First-principles data

At the r2SCAN+rVV10 level, amorphous Hf64La36 oxynitride with 28% N (remark: a learned potential made the glass; this method failed its lab check; its conductivities tend to be low) shows a k<sub>AF</sub> (T = 600 K) of 0.848 W m⁻¹ K⁻¹.
According to HSE06, a KNaPH(11-20) slab [P3m1, #156] (7.4 Å film) has a surface energy per unit area of 0.36 J/m^2.
At the r2SCAN+U level, a CaFe<sub>3</sub>O(PO<sub>4</sub>)<sub>3</sub>(001) slab [P2<sub>1</sub>/m, #11] (terminated by O over 3 O, from the bulk band edges) shows an E<sub>vac</sub> − E<sub>VBM</sub> of 8.51 eV.
According to LDA, SnB [R3m] has a density of states within about 0.2 eV of the Fermi energy of 0.257 states/eV per atom and an average electron speed at the Fermi level of 10.71 10⁵ m/s.
According to HISS, LaIr<sub>2</sub>Al<sub>2</sub>B [P4/mmm, #123] has a density of states within about 0.2 eV of the Fermi energy of 0.290 states/eV per atom.
According to r2SCAN with HSE06 band edges, a N-on-B antisite in Li<sub>3</sub>BN<sub>2</sub> [P2<sub>1</sub>/c, #14] (in the growth that favours it most) has a formation energy in the +1 charge state with the Fermi level at the valence band maximum of 0.47 eV, a formation energy in the 0 charge state with the Fermi level at the valence band maximum of 2.15 eV, a formation energy in the -1 charge state with the Fermi level at the valence band maximum of 5.67 eV, a formation energy in the -2 charge state with the Fermi level at the valence band maximum of 9.46 eV and a formation energy in the -3 charge state with the Fermi level at the valence band maximum of 13.49 eV.
According to EAM (force field), MoCuAl<sub>4</sub> [I4/mmm, #139] has a second-order elastic constant C<sub>11</sub> of 50.85 GPa, a second-order elastic constant C<sub>12</sub> of 65.92 GPa, a second-order elastic constant C<sub>13</sub> of 67.30 GPa, a second-order elastic constant C<sub>33</sub> of 147.1 GPa and a second-order elastic constant C<sub>44</sub> of 23.02 GPa.
According to SOGGA, Y<sub>2</sub>Pt<sub>2</sub>Sn [Immm, #71] (remark: doubtful: it includes the strain energy of another functional's geometry) has an E<sub>form</sub> of -1.07 eV/atom.
According to r2SCAN+rVV10, a-As<sub>30</sub>Ge<sub>11</sub>Te<sub>59</sub> (remark: a learned potential made the glass) has a harmonic c<sub>V</sub> at 500 K of 0.233 J g⁻¹ K⁻¹ and a harmonic c<sub>V</sub> at 600 K of 0.234 J g⁻¹ K⁻¹.
At the HSE06 level, substitutional F on the O site neighboring the O self-interstitial in hexagonal La<sub>2</sub>O<sub>3</sub> [P-3m1, #164] (remark: the host may rearrange around F_O–O_i(+1)) shows a spin magnetic moment in the +1 charge state of 0 μB.
According to EAM (force field), Ti7Co [Pm-3] has a lowest zone-center optical phonon frequency (negative if imaginary) of 56.36 1/cm.
At the r2SCAN level, ScZr<sub>2</sub>C<sub>2</sub>N [P-3m1, #164] shows a mass density of 5.79 g/cm3, a cohesive energy E<sub>c</sub> of 7.15 eV/atom and a density of states at the Fermi energy of 0.088 per eV per atom.
According to r2SCAN, the (100) surface of Cr3B2 [P4/mbm] (ending in Cr over B) has an electron work function of 4.22 eV.
According to r2SCAN+U, WMoO<sub>3</sub> [R-3, #148] has a computed E<sub>g</sub> (direct) of 3.11 eV.
At the r2SCAN level, Zr<sub>2</sub>Pt<sub>2</sub>AlSb [I-42d, #122] shows a maximum thickness-shear electromechanical coupling coefficient k² of 0.4 %, a maximum effective transverse piezoelectric coefficient e<sub>31</sub>,f of 0.23 C/m2 and an energy harvesting figure of merit in the optimum orientation of 0.3 GPa.
At the r2SCAN level, K<sub>2</sub>SrBe<sub>2</sub>Cl<sub>8</sub> [R-3m, #166] shows an E<sub>form</sub> of -2.13 eV/atom.
At the r2SCAN level, ScPd<sub>7</sub>Te<sub>2</sub> [I4/mmm, #139] (remark: metallic, and in good metals electrons carry most of the heat) shows a bulk/shear modulus ratio of 4.28, a v<sub>l</sub> of 4.22 km/s, a transverse acoustic velocity of 1.78 km/s, a v<sub>m</sub> of 2.01 km/s, a Debye characteristic temperature of 228 K and a minimum lattice thermal conductivity κ<sub>min</sub> of 0.63 W m⁻¹ K⁻¹.
According to HSE06+BSE, CaTlSbBr<sub>2</sub>Cl<sub>4</sub> [C2, #5] has an exciton binding energy (lowest direct state) of 0.822 eV, an optical gap (lowest bright exciton) of 3.031 eV and a refractive index at λ = 589 nm from the Bethe–Salpeter equation of 2.299.
At the MACE-MPA-0 (machine-learned potential) level, Mn<sub>3</sub>Co<sub>5</sub> [Pmm2, #25] shows a volume per atom of 10.7 Å^3/atom.
According to MN12-SX, Ba<sub>2</sub>Y<sub>2</sub>O<sub>4</sub>IBr [P4mm, #99] (on the lattice of Sr2Y2O4IBr) has a computed bandgap of 3.71 eV.
According to r2SCAN, NiTi2Te4 [C2/m] has a mean-field ordering temperature of 193 K, a paramagnetic Curie temperature θ<sub>p</sub> of -220 K and an energy span of the magnon dispersion of 272 meV.
At the HSE06 level, substitutional Li on the Zn site neighboring substitutional N on the O site in wurtzite ZnO [P6<sub>3</sub>mc, #186] (remark: at or just beyond a band edge in HSE06) shows a (1-/2-) defect level above the top of the valence band of 2.82 eV and a (1-/2-) defect level below the bottom of the conduction band of -0.29 eV.
According to r2SCAN, GdNiSn [Pnma, #62] has a second-order elastic constant C<sub>44</sub> of 50.0 GPa, a second-order elastic constant C<sub>55</sub> of 48.5 GPa and a second-order elastic constant C<sub>66</sub> of 50.8 GPa.
According to r2SCAN, Ni9Rh2Cu [P4/mmm] has a ħω_p of 5.32 eV, a √⟨v_F²⟩ of 3.64 ×10⁵ m/s, an electrical resistivity times electron MFP of 8.41 ×10⁻¹⁶ Ω m², a min. plasma freq. of 5.00 eV, a maximum plasma frequency of 5.47 eV and a ρ<sub>0λ</sub> along the best axis of 7.52 ×10⁻¹⁶ Ω m².